{"compound": "matlockite-type BaClF", "method": "HSE06", "computed smallest direct gap [eV]": 6.83, "computed band gap with SOC [eV]": 6.79}
{"compound": "K3MnRe2O9", "space_group": "P-3m1", "method": "r2SCAN+U", "unscreened free-electron (Drude) plasma energy [eV]": 2.05, "lowest principal unscreened plasma frequency [eV]": 1.59, "lowest-energy plasmon [eV]": 1.08, "photon-energy span of the clear window above the plasmon [eV]": 0.00, "absorptance averaged over the solar spectrum in the opaque limit [%]": 78, "luminous transmittance T_lum for a 10 nm thin film [%]": 89}
{"compound": "CaMgHgF6", "space_group": "P42nm", "method": "r2SCAN", "E_above_hull [meV per atom]": 61, "crystal binding energy relative to isolated atoms [eV/atom]": 4.23, "mass density [g cm⁻³]": 4.89, "ΔEf with SOC [eV/atom]": -3.163}
{"compound": "WMnP", "space_group": "Pnma, no. 62", "method": "r2SCAN", "logarithmic derivative of the magnetic moment with respect to volume": 2.49, "K [GPa]": 220}
{"compound": "Ta₃Fe₂Ru", "space_group": "P4/mmm, no. 123", "method": "r2SCAN", "real relative permittivity (n² − k²) at 633 nm": 6.3, "imaginary part of the dielectric function at 633 nm": 27}
{"compound": "Nb2O2(SO4)3", "space_group": "Pna21", "method": "r2SCAN", "bulk elastic modulus [GPa]": 41}
{"compound": "BaAgSb", "space_group": "P6₃/mmc, no. 194", "method": "r2SCAN with spin–orbit coupling", "SOC-corrected r2SCAN band gap [eV]": 0.13}
{"compound": "Ba2Zn6Sn3", "space_group": "P31m", "system": "neutral Zn vacancy (7-fold site), 33-atom cell", "method": "PBEsol", "remark": "doubtful: the average over energy may be far from the value at the Fermi level itself, and can even change the other way", "D(E) averaged from about 0.4 eV below to about 0.4 eV above EF [states/eV per atom]": 0.353}
{"compound": "PbBi₂F₈", "space_group": "C2/m, no. 12", "method": "HSE06", "computed band-gap energy [eV]": 5.7}
{"compound": "NaLuP₂S₆", "space_group": "P-1, no. 2", "method": "r2SCAN", "electron effective mass for density of states calculations [m_0]": 1.4, "effective conduction band density of states (300 K) [per cm³]": 4.1e+19, "gap to the next-higher conduction band [eV]": 0.33, "hole mass [m_0]": 2.1, "mh* (DOS) [m_0]": 3.3, "valence-band effective DOS at room temperature [per cm³]": 1.5e+20}
{"compound": "BaLa4Cu5O12", "space_group": "P4/m", "method": "r2SCAN", "remark": "without LO-TO splitting", "highest optical phonon frequency at Γ [cm^-1]": 604}
{"compound": "ThRu₂Os₂As₁₀P₂", "space_group": "C2/m, no. 12", "method": "PBEsol", "heat of formation [eV/atom]": -0.5}
{"compound": "Mo₂FeGaN", "space_group": "P4/mmm, no. 123", "method": "r2SCAN with spin–orbit coupling", "spin-only saturation magnetization μ₀M_s [T]": 0.28}
{"compound": "Zn4MnOS4", "space_group": "Cm", "method": "r2SCAN", "remark": "without LO-TO splitting", "highest optical phonon frequency at Γ [cm^-1]": 463}
{"compound": "LiCaTmF₆", "space_group": "P4₂nm, no. 102", "system": "calcium-on-thulium antisite (CaTm)", "method": "r2SCAN with HSE06 band edges", "remark": "further charges may be stable", "non-4f unpaired-electron count for net charge 0": 1, "non-4f unpaired-electron count for net charge -1": 0.00}
{"compound": "NbCu₃Zn₂", "space_group": "P4/mmm, no. 123", "method": "r2SCAN", "unscreened free-electron (Drude) plasma energy [eV]": 6.61, "lowest principal unscreened plasma frequency [eV]": 4.75, "lowest-energy plasmon [eV]": 14.13, "plasmonic figure of merit −ε′/ε″ at 633 nm": 1.1, "absorptance averaged over the solar spectrum in the opaque limit [%]": 29, "luminous transmittance T_lum for a 10 nm thin film [%]": 42}